{"compound": "Li6PN", "space_group": "P-6m2, hexagonal", "system": "1/1 superlattice", "method": "DFT (r2SCAN)", "computed E_gap [eV]": 0.90}
{"compound": "MnZn6", "space_group": "R-3m", "method": "DFT (r2SCAN)", "remark": "metallic, and in good metals electrons carry most of the heat", "B/G": 2.09, "longitudinal speed of sound [km/s]": 4.45, "transverse sound velocity [km/s]": 2.40, "mean acoustic wave velocity [km/s]": 2.68, "ΘD [K]": 325, "minimal lattice thermal conductivity (k_min) [W/m·K]": 0.85}
{"compound": "Ba2CuMgMn2F14", "space_group": "P-1, triclinic", "method": "r2SCAN+U", "magnetization [T]": 0.31}
{"compound": "ScPt on 4H-SiC(0001)", "method": "DFT (r2SCAN)", "interface energy [J/m²]": 1.68}
{"compound": "silicon monotelluride", "space_group": "C2, monoclinic", "system": "sheet, number of layers: 1", "method": "vdW-DF-cx", "CBM depth below vacuum [eV]": 3.71}
{"compound": "LaAu10Al2", "space_group": "Fmmm", "method": "DFT (r2SCAN)", "absolute value of eQV_zz/h at the aluminum nucleus [MHz]": 1.52, "highest Al NQR frequency [MHz]": 0.411}
{"compound": "Tl3Y2PuTe6", "space_group": "C2/m", "method": "r2SCAN+rVV10", "atomic volume [Å^3/atom]": 34.6}
{"compound": "ScPd5Sb", "space_group": "P4/mmm, tetragonal", "method": "DFT (r2SCAN)", "bulk modulus [GPa]": 148}
{"compound": "Sc4ZrCo", "space_group": "P4/mmm", "method": "DFT (r2SCAN)", "magnetization [T]": 0.093, "spin polarization P at the Fermi energy [%]": 28}
{"compound": "Mn3RhAs4", "space_group": "P2/m, monoclinic", "method": "DFT (r2SCAN)", "bulk modulus [GPa]": 90}
{"compound": "TlSrBr2Cl", "space_group": "Cmcm, orthorhombic", "method": "r2SCAN+rVV10", "number of electrons in occupied 6s states per Tl atom": 2.0, "VBM-referenced center of mass of the occupied Tl 6s partial DOS [eV]": -3.04, "number of electrons in occupied 6p states per Tl atom": 0.8, "number of electrons in occupied 4p states per Br atom": 5.6, "VBM-referenced center of mass of the occupied Br 4p partial DOS [eV]": -1.25, "number of electrons in occupied 3p states per Cl atom": 5.7}
{"compound": "BaBi3", "space_group": "C2/m, monoclinic", "method": "r2SCAN+rVV10", "ωp [eV]": 2.56, "√⟨v_F²⟩ [×10⁵ m/s]": 6.61, "bulk resistivity × electron mean free path [×10⁻¹⁶ Ω m²]": 52.5, "min. plasma freq. [eV]": 1.65, "highest plasma frequency ωp in any direction [eV]": 3.42, "ρλ product along the best axis [×10⁻¹⁶ Ω m²]": 31.9}
{"compound": "Cs5NpO5", "space_group": "C2/m, monoclinic", "method": "hybrid DFT (HSE06)", "computed E_gap [eV]": 0.00}
{"compound": "CaMg3Rh4", "space_group": "P4/mmm, tetragonal", "method": "DFT (r2SCAN)", "ε1 at 633 nm": -5.3, "imaginary part of the dielectric function at 633 nm": 12}
{"compound": "TaV2Rh", "space_group": "P42/mmc", "method": "DFT (r2SCAN)", "main component Vzz of the EFG tensor at Ta [×10²¹ V/m²]": 25.2, "ηQ(Ta)": 0.00, "absolute value of eQV_zz/h at the tantalum nucleus [MHz]": 1932, "highest Ta NQR frequency [MHz]": 414, "main component Vzz of the EFG tensor at V [×10²¹ V/m²]": -2.05, "ηQ(V)": 0.38}
{"compound": "rutile stannic oxide", "system": "interstitial O (O_i)", "method": "r2SCAN with HSE06 band edges", "(2+/+) double donor level above the valence band [eV]": 0.20, "(2+/+) double donor level below the conduction band [eV]": 2.64, "(+/0) donor level above the valence band [eV]": 0.77, "(+/0) donor level below the conduction band [eV]": 2.07}
{"compound": "La2CuPdO6", "space_group": "P21/c", "method": "hybrid DFT (HSE06)", "max abs(m) in Cu atomic spheres [μB]": 0.76}
{"compound": "Nb3W5", "space_group": "Pmm2, orthorhombic", "method": "DFT (r2SCAN)", "electron-phonon interaction constant lambda": 0.718, "mean free path of electrons at 300 K [nm]": 2.943}
{"compound": "In3SbS6", "space_group": "P2_1/m, monoclinic", "system": "electrons", "method": "HSE06 with spin–orbit coupling", "peak thermoelectric power factor per relaxation time at 300 K [×10¹⁰ W/(m K² s)]": 11, "peak thermoelectric power factor per relaxation time at 600 K [×10¹⁰ W/(m K² s)]": 22, "peak thermoelectric power factor per relaxation time at 900 K [×10¹⁰ W/(m K² s)]": 35}
{"compound": "YNiAl2", "space_group": "Cmcm, orthorhombic", "method": "DFT (r2SCAN)", "remark": "doubtful: the average over energy may be far from the value at the Fermi level itself, and can even change the other way", "electronic DOS in a window of about ±0.2 eV centered on the Fermi energy [states/eV per atom]": 0.402}
{"compound": "SrMgH4", "space_group": "Cmc2_1, orthorhombic", "method": "DFT (r2SCAN)", "elastic modulus c11 [GPa]": 98.5, "elastic modulus c12 [GPa]": 18.7, "elastic modulus c13 [GPa]": 39.3, "elastic modulus c22 [GPa]": 63.8, "elastic modulus c23 [GPa]": 19.4, "elastic modulus c33 [GPa]": 60.8}
{"compound": "CdSiAs2(110) [I-42d]/InSb(110) [F-43m]", "method": "r2SCAN+rVV10 with HSE06 band edges", "band offset VBM(CdSiAs2) − VBM(InSb) [eV]": -0.341, "band offset CBM(CdSiAs2) − CBM(InSb) [eV]": 1.02}
{"compound": "YF3(010) [Pnma]/ZrO2(100) [P4_2/nmc] junction", "method": "r2SCAN+rVV10", "work of separation [J/m²]": 1.26, "shortest film–substrate distance [Å]": 2.06, "interface dipole Δ [eV]": 1.48}
{"compound": "Pr2Ru3Ge5", "space_group": "Ibam, orthorhombic", "method": "DFT (r2SCAN)", "L* (CIELAB colour)": 73, "CIELAB a* (+ red, − green)": 0.00, "b* coordinate in CIELAB colour space": 4, "chroma C*": 4}